Calculated properties

1. rock-salt PaAs, wavelength: 633, thickness: 10: r2SCAN, for the best-conducting or the mean polarisation energy of the lowest plasmon for the best-conducting or the mean polarisation 13.05 eV
2. zirconium silicon telluride (ZrSiTe) (P4/nmm, #129), wavelength: 633, thickness: 10: PBEsol, for the best-conducting or the mean polarisation (remark: above a zero of ε1 at 1.39 eV that is too damped to count) energy of the lowest plasmon for the best-conducting or the mean polarisation 18.22 eV
3. Zr6RuSb2 (P-62m, #189), wavelength: 633, thickness: 10: r2SCAN, for the best-conducting or the mean polarisation (remark: above a zero of ε1 at 2.89 eV that is too damped to count) energy of the lowest plasmon for the best-conducting or the mean polarisation 17.64 eV
4. Rh5CdZnIn37 (P1, #1): r2SCAN, for the best-conducting or the mean polarisation energy of the lowest plasmon for the best-conducting or the mean polarisation 11.86 eV
5. NiCu3Be4 (Im-3m, #229): r2SCAN, for the best-conducting or the mean polarisation energy of the lowest plasmon for the best-conducting or the mean polarisation 17.43 eV
6. CsZn4SnAs2 (P4/mmm), wavelength: 633, thickness: 10: r2SCAN, for the best-conducting or the mean polarisation energy of the lowest plasmon for the best-conducting or the mean polarisation 1.25 eV
7. Y2NiTe6 (Amm2), wavelength: 633, thickness: 10: PBEsol, for the best-conducting or the mean polarisation energy of the lowest plasmon for the best-conducting or the mean polarisation 16.32 eV
8. TiVSnC (P-3m1, #164): r2SCAN+rVV10, for the best-conducting or the mean polarisation energy of the lowest plasmon for the best-conducting or the mean polarisation 16.96 eV
9. Y2MgAl3 (R-3m, #166): r2SCAN, for the best-conducting or the mean polarisation (remark: above a zero of ε1 at 1.24 eV that is too damped to count) energy of the lowest plasmon for the best-conducting or the mean polarisation 13.77 eV
10. Li2RhIn (F-43m): r2SCAN, for the best-conducting or the mean polarisation energy of the lowest plasmon for the best-conducting or the mean polarisation 5.15 eV
11. Ti2CH2 (P-3m1): r2SCAN+rVV10, for the best-conducting or the mean polarisation energy of the lowest plasmon for the best-conducting or the mean polarisation 21.61 eV
12. YRu2Si2 (I4/mmm, #139): r2SCAN, for the best-conducting or the mean polarisation (remark: above a zero of ε1 at 2.55 eV that is too damped to count) energy of the lowest plasmon for the best-conducting or the mean polarisation 18.24 eV
13. Sc3CuC4 (Immm, #71): r2SCAN, for the best-conducting or the mean polarisation energy of the lowest plasmon for the best-conducting or the mean polarisation 18.81 eV
14. Mg2Pd (Pnma, #62), wavelength: 633, thickness: 10: r2SCAN, for the best-conducting or the mean polarisation energy of the lowest plasmon for the best-conducting or the mean polarisation 9.47 eV
15. NaHg (I4/mmm, #139), wavelength: 800, thickness: 10: PBEsol, for the best-conducting or the mean polarisation energy of the lowest plasmon for the best-conducting or the mean polarisation 2.09 eV
16. Pd3CuIn2 (P-3m1, #164), wavelength: 633, thickness: 10: PBEsol, for the best-conducting or the mean polarisation (remark: above a zero of ε1 at 2.87 eV that is too damped to count) energy of the lowest plasmon for the best-conducting or the mean polarisation 11.44 eV
17. LiZnGa (P3m1, #156), wavelength: 300, thickness: 10: PBEsol, for the best-conducting or the mean polarisation energy of the lowest plasmon for the best-conducting or the mean polarisation 12.27 eV
18. LuThRh6 (Fm-3m, #225), wavelength: 633, thickness: 10: PBEsol, for the best-conducting or the mean polarisation energy of the lowest plasmon for the best-conducting or the mean polarisation 2.77 eV
19. Au3InSb2 (P-62m, #189): r2SCAN+rVV10, for the best-conducting or the mean polarisation energy of the lowest plasmon for the best-conducting or the mean polarisation 12.23 eV
20. LiRuGa2 (Fm-3m, #225): r2SCAN, for the best-conducting or the mean polarisation energy of the lowest plasmon for the best-conducting or the mean polarisation 3.78 eV
21. Ti2AlN (P6_3/mmc, #194): r2SCAN, for the best-conducting or the mean polarisation (remark: above a zero of ε1 at 0.78 eV that is too damped to count) energy of the lowest plasmon for the best-conducting or the mean polarisation 15.35 eV
22. Ga7Al (Pm), wavelength: 633, thickness: 10: r2SCAN+rVV10, for the best-conducting or the mean polarisation energy of the lowest plasmon for the best-conducting or the mean polarisation 14.40 eV
23. MgIn2Te3 (Immm, #71): r2SCAN+rVV10, for the best-conducting or the mean polarisation energy of the lowest plasmon for the best-conducting or the mean polarisation 1.55 eV
24. Li8OF3 (R-3m, #166): r2SCAN+rVV10, for the best-conducting or the mean polarisation energy of the lowest plasmon for the best-conducting or the mean polarisation 3.64 eV